Simulation summary

With r2SCAN, we obtain for Cd3HgZn2TeSe5 (Cm) a unit cell volume of 667.2 Å³ and a number of atoms in the cell of 24. With PBEsol, we obtain for cubic SrZrO3 (Pm-3m) a cell volume (5 atoms) of 70.34 Å³ and a volume per atom of 14.07 Å³. Calculations on Ba₂InNbO₆ (barium indium niobate) (Fm-3m, cubic) with r2SCAN yield a unit cell volume of 574.0 Å³ and a number of atoms in the cell of 40. Calculations on MgGa₂SiN₄ (I-42m, tetragonal) with r2SCAN+rVV10 yield a unit-cell volume of 174.4 Å³, a number of formula units Z of 2 and a volume per atom of 10.90 Å³. Calculations on CsMgPuTe₃ (Cmcm, orthorhombic) with r2SCAN+rVV10 yield a unit cell volume of 919.2 Å³ and a number of atoms in the cell of 24. With r2SCAN, we obtain for Hf₂V₃Fe (P6₃/mmc, hexagonal) a unit cell volume (12 atoms) of 185.4 Å³ and a volume per atom of 15.45 Å³. With HSE06, we obtain for MgZnTe₂ (P-4m2, tetragonal) a conventional cell volume of 125.4 Å³ and a number of formula units Z of 1. With r2SCAN+rVV10, we obtain for Cs₂OsO₂Cl₄ (I4/mmm, tetragonal) a volume of the conventional unit cell (18 atoms) of 493.3 Å³. With r2SCAN, we obtain for NaSrCoH₆ (F-43m, cubic) a unit cell volume of 377.8 Å³ and a number of formula units Z of 4. With PBE+D3(BJ), we obtain for WMoS₄ (P-6m2, hexagonal) a unit cell volume of 104.2 Å³ and a number of formula units Z of 1. Calculations on Ti₅CuNi₂ (P4₂/mmc, tetragonal) with MACE-MPA-0 (machine-learned potential) yield a volume of the unit cell of 230.8 Å³, a number of atoms in the cell of 16 and a volume per atom of 14.43 Å³. With r2SCAN, we obtain for CaAl₂ZrO₆ (P4/mmm, tetragonal) a volume of the conventional unit cell of 97.21 Å³, a number of formula units Z of 1 and a volume per atom of 9.721 Å³. With PBE+D3(BJ), we obtain for BiSbSeTe₂ (Cm, monoclinic) a volume of the unit cell (Z = 2) of 307.4 Å³. With r2SCAN, we obtain for Rb₁₂Na (Im-3, cubic) a cell volume V (Z = 2) of 2354 Å³. Calculations on Cd₃HgS₂SeTe (Amm2, orthorhombic) with PBEsol yield a unit cell volume of 448.8 Å³ and a number of atoms in the cell of 16. Calculations on Pb2ZrSnO6 (P4/mmm) with PBEsol yield a unit cell volume of 138.8 Å³ and a number of atoms in the cell of 10. Calculations on In3P2As (P63mc) with PBEsol yield a unit-cell volume (Z = 2) of 315.5 Å³. Calculations on Ag₃PdAl₃ (I4mm, tetragonal) with r2SCAN+D3(BJ) yield a unit-cell volume (14 atoms) of 217.6 Å³ and a volume per atom of 15.55 Å³. Calculations on SnGeO₄ (I-4m2, tetragonal) with PBE yield a unit cell volume (12 atoms) of 149.9 Å³. Calculations on TiNbSe4 (C2/m) with r2SCAN+rVV10 yield a volume of the conventional unit cell of 264.5 Å³ and a number of atoms in the cell of 12. Calculations on Mo₈Fe (I4/mmm, tetragonal) with r2SCAN yield a volume of the conventional unit cell of 275.4 Å³ and a number of formula units Z of 2. Calculations on HfSnS₄ (Cmmm, orthorhombic) with PET-MAD-S 1.6 (machine-learned potential) yield a conventional cell volume (12 atoms) of 273.0 Å³. With r2SCAN, we obtain for NaLiCO₃ (sodium lithium carbonate) (P1, triclinic) a volume of the unit cell of 575.6 Å³, a number of formula units Z of 9 and a volume per atom of 10.66 Å³. With HSE06, we obtain for In4Te3S (Fmm2) a unit cell volume of 1014 Å³ and a number of atoms in the cell of 32. Calculations on CeMnAl₂ (Cmcm, orthorhombic) with r2SCAN yield a conventional cell volume of 290.9 Å³, a number of formula units Z of 4 and a volume per atom of 18.18 Å³. Calculations on Cd₂HgZnTe₄ (Cm, monoclinic) with PBEsol yield a unit cell volume of 521.1 Å³ and a number of formula units Z of 2. With r2SCAN, we obtain for K₆B₂AsP₃ (P1, triclinic) a unit cell volume of 354.0 Å³ and a number of atoms in the cell of 12. With r2SCAN+rVV10, we obtain for K₂LaBiSe₄ (C2, monoclinic) a volume of the unit cell of 495.8 Å³ and a number of atoms in the cell of 16. With HSE06, we obtain for KCuO (Cmcm, orthorhombic) a unit cell volume of 264.1 Å³ and a number of atoms in the cell of 12. With r2SCAN, we obtain for Ti2Al4C5 (R-3m) a unit cell volume (hexagonal axes, Z = 3) of 360.7 Å³. With PBE+D3(BJ), we obtain for TaMoS4 (P-6m2) a unit-cell volume of 108.2 Å³, a number of atoms in the cell of 6 and a volume per atom of 18.03 Å³. With PBE, we obtain for FeCoPt₃Ni₃ (Pmm2, orthorhombic) a cell volume V of 104.1 Å³ and a number of atoms in the cell of 8.